Computed values

1. WNiBa2O6 in Fm-3m, no. 225, 600 K: r²SCAN+U median mean free path of heat-carrying phonons 12 nm, median speed of heat-carrying phonons 2.6 km s⁻¹, median τ of heat-carrying phonons 4.7 ps